Computed values

formula, space group, functional, result
Rb3La2PaS6, "C2/m, no. 12", r2SCAN+rVV10, E_hull 33 meV/atom; atomization energy per atom 5.04 eV per atom; N(EF) 0.50 per eV per atom; unrenormalized Sommerfeld coefficient γ0 14.3 mJ/(mol K²); ρ 4.51 g/cm³; SOC-corrected formation energy -2.014 eV per atom
TiNb2Cd, P42/mmc, PBEsol+DMFT, Sommerfeld constant 16.872 mJ/(mol K²)
ZrAgZn, C2/m, r2SCAN, E_hull 68 meV/atom; atomization energy per atom 3.50 eV per atom; N(EF) 0.58 per eV per atom; unrenormalized Sommerfeld coefficient γ0 4.14 mJ/(mol K²); ρ 8.07 g/cm³
Cs4NaPu3Br12, C2/m, r2SCAN+U, E_hull 0.0 meV/atom; N(EF) 0.50 per eV per atom; unrenormalized Sommerfeld coefficient γ0 23.6 mJ/(mol K²); ρ 4.68 g/cm³; Fermi-level density of states g(EF) in the presence of SOC 0.52 per eV per atom